Calculated properties

LAK run on Nb2TiMoO8 (No. 47) (remark: another spin order may be lower) finished: total spin moment per formula unit = 2.91 μB
r2SCAN+rVV10 run on K3Rh9In3Sn8 (No. 187) finished: total spin moment per formula unit = 0.00 μB
DFT (r2SCAN) run on La2Ga2Si3 (No. 12) finished: total spin moment per formula unit = 0.00 μB
DFT (r2SCAN) run on Ti4VC4 (I4/m) finished: total spin moment per formula unit = 0.00 μB
r2SCAN+rVV10 run on SnBO2F (No. 5) finished: total spin moment per formula unit = 0.00 μB
SCAN run on MnCo2 (No. 69) (remark: another spin order may be lower) finished: total spin moment per formula unit = 6.59 μB
DFT (PBEsol) run on Li2Co2Ga3 (I4/mmm) finished: total spin moment per formula unit = 0.00 μB
r2SCAN+U run on Mn2FeSbO6 (No. 148) finished: total spin moment per formula unit = 0.00 μB
r2SCAN+rVV10 run on Nb2SeS2 (C2/c) finished: total spin moment per formula unit = 0.00 μB
r2SCAN+U+rVV10 run on Rb2MnCl6 (No. 225) finished: total spin moment per formula unit = 0.00 μB
DFT (r2SCAN) run on NbCoB3 (No. 63) finished: total spin moment per formula unit = 0.00 μB
r2SCAN+rVV10 run on C12H10CuN12 (No. 2) finished: total spin moment per formula unit = 1.00 μB